Simulation summary

ordered Ge$_{0.5}$Si$_{0.5}$C (space group P$\bar{4}$m2), +1% strain along [001], no Poisson relaxation by PBEsol -> electron effective mass m* 0.30 m₀